formula	symmetry	theory	remark	result
iron iridium bromide (Fe2IrBr8)	Cm	r²SCAN+U+rVV10 shifted to the HSE06 gap	-	calculated absorption onset relative to the band gap 0.18 eV; direct absorption edge (α = 10 μm⁻¹) 2.20 eV; direct absorption coefficient at 589 nm 8.9 per μm; ideal solar cell efficiency η (thickness L = 0.5 μm, direct absorption) 24.6 %
rubidium silver zirconium selenide (RbAgZrSe3)	P21/m	r²SCAN+rVV10 shifted to the HSE06 gap	-	calculated absorption onset relative to the band gap 0.40 eV; direct absorption edge (α = 10 μm⁻¹) 2.55 eV; direct absorption coefficient at 589 nm 4.4 per μm; ideal solar cell efficiency η (thickness L = 0.5 μm, direct absorption) 20.7 %
manganese iron sulfide (MnFeS2)	P-4m2	r²SCAN+rVV10 shifted to the HSE06 gap	-	calculated absorption onset relative to the band gap 0.42 eV; direct absorption edge (α = 10 μm⁻¹) 3.08 eV; direct absorption coefficient at 589 nm 0.00 per μm; ideal solar cell efficiency η (thickness L = 0.5 μm, direct absorption) 6.2 %
Na2AgSrF8	P-1	r²SCAN shifted to the HSE06 gap	-	calculated absorption onset relative to the band gap 0.55 eV; direct absorption edge (α = 10 μm⁻¹) 2.33 eV; direct absorption coefficient at 589 nm 2.1 per μm; ideal solar cell efficiency η (thickness L = 0.5 μm, direct absorption) 19.9 %
trivanadium heptaoxide	P21	r²SCAN+U shifted to the HSE06 gap	-	calculated absorption onset relative to the band gap 0.10 eV; direct absorption edge (α = 10 μm⁻¹) 2.36 eV; direct absorption coefficient at 589 nm 4.2 per μm; ideal solar cell efficiency η (thickness L = 0.5 μm, direct absorption) 21.2 %
Ag5BiSe4	Immm	r²SCAN shifted to the HSE06 gap	-	calculated absorption onset relative to the band gap 0.19 eV; direct absorption edge (α = 10 μm⁻¹) 1.62 eV; direct absorption coefficient at 589 nm 16 per μm; ideal solar cell efficiency η (thickness L = 0.5 μm, direct absorption) 17.2 %
cesium lutetium arsenide (Cs3LuAs2)	Ibam	r²SCAN+rVV10 shifted to the HSE06 gap	-	calculated absorption onset relative to the band gap 0.53 eV; direct absorption edge (α = 10 μm⁻¹) 2.48 eV; direct absorption coefficient at 589 nm 2.0 per μm; ideal solar cell efficiency η (thickness L = 0.5 μm, direct absorption) 16.5 %
rubidium nickel bromide (Rb2NiBr5)	I4mm	r²SCAN+U+rVV10 shifted to the HSE06 gap	-	calculated absorption onset relative to the band gap 0.03 eV; direct absorption edge (α = 10 μm⁻¹) 0.90 eV; direct absorption coefficient at 589 nm 3.8 per μm; ideal solar cell efficiency η (thickness L = 0.5 μm, direct absorption) 23.5 %
BaAl2P2	P21/m	r²SCAN shifted to the HSE06 gap	-	calculated absorption onset relative to the band gap 0.52 eV; direct absorption edge (α = 10 μm⁻¹) 2.16 eV; direct absorption coefficient at 589 nm 6.5 per μm; ideal solar cell efficiency η (thickness L = 0.5 μm, direct absorption) 11.6 %
Sr3N2	C2/m	r²SCAN shifted to the HSE06 gap	-	calculated absorption onset relative to the band gap 0.71 eV; direct absorption edge (α = 10 μm⁻¹) 2.61 eV; direct absorption coefficient at 589 nm 0.11 per μm; ideal solar cell efficiency η (thickness L = 0.5 μm, direct absorption) 11.5 %
HgCu2SiTe2Se2	C2	r²SCAN+rVV10 shifted to the HSE06 gap	-	calculated absorption onset relative to the band gap 0.08 eV; direct absorption edge (α = 10 μm⁻¹) 1.91 eV; direct absorption coefficient at 589 nm 15 per μm; ideal solar cell efficiency η (thickness L = 0.5 μm, direct absorption) 25.4 %
LaRbTeBr2	Cmcm	r²SCAN+rVV10 shifted to the HSE06 gap	-	calculated absorption onset relative to the band gap 0.00 eV; direct absorption edge (α = 10 μm⁻¹) 3.50 eV; direct absorption coefficient at 589 nm 4.6 per μm; ideal solar cell efficiency η (thickness L = 0.5 μm, direct absorption) 26.9 %
cesium molybdenum fluoride (CsMoF6)	Immm	r²SCAN+U shifted to the HSE06 gap	-	calculated absorption onset relative to the band gap 3.54 eV; direct absorption edge (α = 10 μm⁻¹) 5.82 eV; direct absorption coefficient at 589 nm 0.00 per μm; ideal solar cell efficiency η (thickness L = 0.5 μm, direct absorption) 0.3 %
indium gallium aluminum sulfide (In2GaAlS6)	C2/c	r²SCAN shifted to the HSE06 gap	-	calculated absorption onset relative to the band gap 0.45 eV; direct absorption edge (α = 10 μm⁻¹) 3.48 eV; direct absorption coefficient at 589 nm 0.00 per μm; ideal solar cell efficiency η (thickness L = 0.5 μm, direct absorption) 8.6 %
palladium silicide (PdSi64)	R-3m	r²SCAN shifted to the HSE06 gap	-	calculated absorption onset relative to the band gap 0.99 eV; direct absorption edge (α = 10 μm⁻¹) 2.85 eV; direct absorption coefficient at 589 nm 1.4 per μm; ideal solar cell efficiency η (thickness L = 0.5 μm, direct absorption) 13.8 %
rubidium manganese chromium sulfide (Rb2MnCrS4)	Fddd	r²SCAN+rVV10 shifted to the HSE06 gap	-	calculated absorption onset relative to the band gap 0.44 eV; direct absorption edge (α = 10 μm⁻¹) 2.48 eV; direct absorption coefficient at 589 nm 0.42 per μm; ideal solar cell efficiency η (thickness L = 0.5 μm, direct absorption) 15.4 %
francium thallium chloride (FrTlCl3)	R-3	r²SCAN+rVV10 shifted to the HSE06 gap	-	calculated absorption onset relative to the band gap 0.64 eV; direct absorption edge (α = 10 μm⁻¹) 2.24 eV; direct absorption coefficient at 589 nm 0.00 per μm; ideal solar cell efficiency η (thickness L = 0.5 μm, direct absorption) 11.6 %
OsRb2OCl5	I4mm	r²SCAN+rVV10 shifted to the HSE06 gap	-	calculated absorption onset relative to the band gap 1.14 eV; direct absorption edge (α = 10 μm⁻¹) 2.86 eV; direct absorption coefficient at 589 nm 0.75 per μm; ideal solar cell efficiency η (thickness L = 0.5 μm, direct absorption) 8.0 %
CuSe3Br	Pmna	r²SCAN shifted to the HSE06 gap	-	calculated absorption onset relative to the band gap 0.45 eV; direct absorption edge (α = 10 μm⁻¹) 2.64 eV; direct absorption coefficient at 589 nm 0.00 per μm; ideal solar cell efficiency η (thickness L = 0.5 μm, direct absorption) 12.5 %
MgNi2Fe3SbP6O24	P1	r²SCAN+U shifted to the HSE06 gap	-	calculated absorption onset relative to the band gap 0.06 eV; direct absorption edge (α = 10 μm⁻¹) 4.29 eV; direct absorption coefficient at 589 nm 0.00 per μm; ideal solar cell efficiency η (thickness L = 0.5 μm, direct absorption) 7.6 %
BaAg2SnTe3Se	P1	r²SCAN+rVV10 shifted to the HSE06 gap	-	calculated absorption onset relative to the band gap 0.76 eV; direct absorption edge (α = 10 μm⁻¹) 2.02 eV; direct absorption coefficient at 589 nm 12 per μm; ideal solar cell efficiency η (thickness L = 0.5 μm, direct absorption) 14.9 %
Sc2K2As2O	I4/mmm	r²SCAN shifted to the HSE06 gap	-	calculated absorption onset relative to the band gap 0.16 eV; direct absorption edge (α = 10 μm⁻¹) 1.98 eV; direct absorption coefficient at 589 nm 13 per μm; ideal solar cell efficiency η (thickness L = 0.5 μm, direct absorption) 17.2 %
chromic iodide	C2/m	r²SCAN+U+rVV10 shifted to the HSE06 gap	-	calculated absorption onset relative to the band gap 0.26 eV; direct absorption edge (α = 10 μm⁻¹) 2.19 eV; direct absorption coefficient at 589 nm 3.2 per μm; ideal solar cell efficiency η (thickness L = 0.5 μm, direct absorption) 19.7 %
bismuth magnesium chromium oxide (BiMg2CrO6)	Cmcm	r²SCAN+U shifted to the HSE06 gap	-	calculated absorption onset relative to the band gap 0.25 eV; direct absorption edge (α = 10 μm⁻¹) 4.18 eV; direct absorption coefficient at 589 nm 0.90 per μm; ideal solar cell efficiency η (thickness L = 0.5 μm, direct absorption) 12.5 %
BaSe2S	P-421m	r²SCAN+rVV10 shifted to the HSE06 gap	-	calculated absorption onset relative to the band gap 0.29 eV; direct absorption edge (α = 10 μm⁻¹) 3.11 eV; direct absorption coefficient at 589 nm 0.27 per μm; ideal solar cell efficiency η (thickness L = 0.5 μm, direct absorption) 15.8 %
C24H24CuN6O8S2	P-1	r²SCAN+rVV10 shifted to the HSE06 gap	-	calculated absorption onset relative to the band gap 0.18 eV; direct absorption edge (α = 10 μm⁻¹) 2.59 eV; direct absorption coefficient at 589 nm 0.00 per μm; ideal solar cell efficiency η (thickness L = 0.5 μm, direct absorption) 10.2 %
lithium promethium selenide (LiPmSe2)	R-3m	r²SCAN shifted to the HSE06 gap	4f levels left out	calculated absorption onset relative to the band gap 1.08 eV; direct absorption edge (α = 10 μm⁻¹) 3.28 eV; direct absorption coefficient at 589 nm 0.00 per μm; ideal solar cell efficiency η (thickness L = 0.5 μm, direct absorption) 1.6 %
Au4ICl3	Cmm2	r²SCAN+rVV10 shifted to the HSE06 gap	-	calculated absorption onset relative to the band gap 0.57 eV; direct absorption edge (α = 10 μm⁻¹) 3.55 eV; direct absorption coefficient at 589 nm 0.00 per μm; ideal solar cell efficiency η (thickness L = 0.5 μm, direct absorption) 5.3 %
Rb2NaBAs2	C2/m	r²SCAN+rVV10 shifted to the HSE06 gap	-	calculated absorption onset relative to the band gap 0.44 eV; direct absorption edge (α = 10 μm⁻¹) 2.72 eV; direct absorption coefficient at 589 nm 0.00 per μm; ideal solar cell efficiency η (thickness L = 0.5 μm, direct absorption) 10.9 %
calcium telluride (CaTe2)	I4/mcm	r²SCAN+rVV10 shifted to the HSE06 gap	-	calculated absorption onset relative to the band gap 1.29 eV; direct absorption edge (α = 10 μm⁻¹) 2.15 eV; direct absorption coefficient at 589 nm 6.5 per μm; ideal solar cell efficiency η (thickness L = 0.5 μm, direct absorption) 5.1 %
Ra2CuMnP4O14	P1	r²SCAN+U shifted to the HSE06 gap	-	calculated absorption onset relative to the band gap 0.02 eV; direct absorption coefficient at 589 nm 0.00 per μm; ideal solar cell efficiency η (thickness L = 0.5 μm, direct absorption) 1.8 %
AuRhS2	C2/c	r²SCAN shifted to the HSE06 gap	-	calculated absorption onset relative to the band gap 0.18 eV; direct absorption edge (α = 10 μm⁻¹) 1.74 eV; direct absorption coefficient at 589 nm 22 per μm; ideal solar cell efficiency η (thickness L = 0.5 μm, direct absorption) 26.6 %